Simulation summary

- NbRuPt (Cmcm): r²SCAN field gradient Vzz (Nb) -2.68 ×10²¹ V/m², field gradient's asymmetry (Nb) 0.15, quadrupole coupling size (Nb) 20.7 MHz, highest NQR line (Nb) 3.45 MHz
- Ba2 Ca6 Sr5 (Pbam, #55): r²SCAN field gradient Vzz (Ba) -1.08 ×10²¹ V/m², field gradient's asymmetry (Ba) 0.93, quadrupole coupling size (Ba) 6.14 MHz, highest NQR line (Ba) 3.48 MHz
- Na2SmBiSe4 (P2/m): r2SCAN+rVV10 field gradient Vzz (Bi) 3.90 ×10²¹ V/m², field gradient's asymmetry (Bi) 0.28, quadrupole coupling size (Bi) 39.8 MHz, highest NQR line (Bi) 6.58 MHz
- Ca1 Fe1 In5 (P4/mmm, #123): r²SCAN field gradient Vzz (Ca) 0.07 ×10²¹ V/m², field gradient's asymmetry (Ca) 0.00, quadrupole coupling size (Ca) 0.072 MHz, highest NQR line (Ca) 0.016 MHz, field gradient Vzz (Fe) 1.56 ×10²¹ V/m², field gradient's asymmetry (Fe) 0.00
- Ce3 In1 Se8 Tl4 (R-3m, #166): r2SCAN+rVV10 field gradient Vzz (In) -0.28 ×10²¹ V/m², field gradient's asymmetry (In) 0.00, quadrupole coupling size (In) 5.28 MHz, highest NQR line (In) 0.879 MHz
- Mg2 Nb2 O8 Sn1 (C2/c, #15): r²SCAN field gradient Vzz (Mg) 1.38 ×10²¹ V/m², field gradient's asymmetry (Mg) 0.47, quadrupole coupling size (Mg) 6.66 MHz, highest NQR line (Mg) 1.92 MHz, field gradient Vzz (Sn) -3.36 ×10²¹ V/m², field gradient's asymmetry (Sn) 0.50
- eta-Mo4Ni2C: r²SCAN field gradient Vzz (Ni) -2.01 ×10²¹ V/m², field gradient's asymmetry (Ni) 0.00, quadrupole coupling size (Ni) 7.88 MHz, highest NQR line (Ni) 3.94 MHz, field gradient Vzz (C) -0.01 ×10²¹ V/m²
- Au1 Ca1 Pt1 Sr1 (Amm2, #38): r²SCAN field gradient Vzz (Sr) 1.41 ×10²¹ V/m², field gradient's asymmetry (Sr) 0.62, quadrupole coupling size (Sr) 10.4 MHz, highest NQR line (Sr) 1.68 MHz, field gradient Vzz (Ca) 1.12 ×10²¹ V/m², field gradient's asymmetry (Ca) 0.66
- Au1 Ba6 Sn2 (P21/c, #14): r²SCAN field gradient Vzz (Sn) -6.30 ×10²¹ V/m², field gradient's asymmetry (Sn) 0.69
- Ta4WRu3 (I4/mmm): r²SCAN field gradient Vzz (Ta) 0.42 ×10²¹ V/m², field gradient's asymmetry (Ta) 0.31, quadrupole coupling size (Ta) 32.0 MHz, highest NQR line (Ta) 6.80 MHz, field gradient Vzz (W) 2.69 ×10²¹ V/m², field gradient's asymmetry (W) 0.00
- La2 Ni1 Rh2 Sc1 Sn3 (Amm2, #38): r²SCAN field gradient Vzz (Rh) 15.2 ×10²¹ V/m², field gradient's asymmetry (Rh) 0.17
- Ga1 Ir2 Zr2 (C2/c, #15): r²SCAN field gradient Vzz (Zr) 4.02 ×10²¹ V/m², field gradient's asymmetry (Zr) 0.93, quadrupole coupling size (Zr) 17.1 MHz, highest NQR line (Zr) 4.58 MHz, field gradient Vzz (Ga) 3.98 ×10²¹ V/m², field gradient's asymmetry (Ga) 0.66
- Al1 Br3 H6 N2 (C2/m, #12): r2SCAN+rVV10 field gradient Vzz (Al) -4.69 ×10²¹ V/m², field gradient's asymmetry (Al) 0.88, quadrupole coupling size (Al) 16.6 MHz, highest NQR line (Al) 4.48 MHz, field gradient Vzz (N) -4.10 ×10²¹ V/m², field gradient's asymmetry (N) 0.07
- Li2FeO3 (C2/m): r2SCAN+U field gradient Vzz (Fe) 2.19 ×10²¹ V/m², field gradient's asymmetry (Fe) 0.38
- As2 Rb2 Sn1 (Ibam, #72): r2SCAN+rVV10 field gradient Vzz (As) -20.9 ×10²¹ V/m², field gradient's asymmetry (As) 0.59, quadrupole coupling size (As) 157 MHz, highest NQR line (As) 83.1 MHz
- Chevrel-phase TlMo6S8: r²SCAN field gradient Vzz (Tl) -20.1 ×10²¹ V/m², field gradient's asymmetry (Tl) 0.00, field gradient Vzz (Mo) -2.44 ×10²¹ V/m², field gradient's asymmetry (Mo) 0.46, quadrupole coupling size (Mo) 1.30 MHz, highest NQR line (Mo) 0.375 MHz
- Cu1 Si1 Y1 (P63/mmc, #194): r²SCAN field gradient Vzz (Si) 0.35 ×10²¹ V/m², field gradient's asymmetry (Si) 0.00
- Al8 Ge3 Sr14 (R-3, #148): r²SCAN field gradient Vzz (Ge) 2.51 ×10²¹ V/m², field gradient's asymmetry (Ge) 0.95, quadrupole coupling size (Ge) 11.9 MHz, highest NQR line (Ge) 1.83 MHz
- Ba1 Cs1 I4 Li1 (P21/m, #11): r2SCAN+rVV10 field gradient Vzz (Cs) -3.13 ×10²¹ V/m², field gradient's asymmetry (Cs) 0.45, quadrupole coupling size (Cs) 0.260 MHz, highest NQR line (Cs) 0.055 MHz, field gradient Vzz (Li) -0.027 ×10²¹ V/m², field gradient's asymmetry (Li) 0.31
- Cr2Te4O11 (P21/c): r2SCAN+U field gradient Vzz (Cr) -1.57 ×10²¹ V/m², field gradient's asymmetry (Cr) 0.35, quadrupole coupling size (Cr) 5.69 MHz, highest NQR line (Cr) 2.90 MHz
- MgZrPt6 (P4/mmm): r²SCAN field gradient Vzz (Mg) 0.13 ×10²¹ V/m², field gradient's asymmetry (Mg) 0.00, quadrupole coupling size (Mg) 0.612 MHz, highest NQR line (Mg) 0.183 MHz, field gradient Vzz (Zr) -0.58 ×10²¹ V/m², field gradient's asymmetry (Zr) 0.00
- Mn2CrTe4 (Imma): r2SCAN+rVV10 field gradient Vzz (Cr) -0.91 ×10²¹ V/m², field gradient's asymmetry (Cr) 0.36, quadrupole coupling size (Cr) 3.30 MHz, highest NQR line (Cr) 1.69 MHz
- K2 N3 Re1 (Cmcm, #63): r²SCAN field gradient Vzz (K) -1.13 ×10²¹ V/m², field gradient's asymmetry (K) 0.60, quadrupole coupling size (K) 1.65 MHz, highest NQR line (K) 0.871 MHz, field gradient Vzz (Re) 9.19 ×10²¹ V/m², field gradient's asymmetry (Re) 0.89
- Ag1 La1 O2 (P63/mmc, #194): r²SCAN field gradient Vzz (Ag) -22.0 ×10²¹ V/m², field gradient's asymmetry (Ag) 0.00, field gradient Vzz (La) 24.8 ×10²¹ V/m², field gradient's asymmetry (La) 0.00, quadrupole coupling size (La) 123 MHz, highest NQR line (La) 26.4 MHz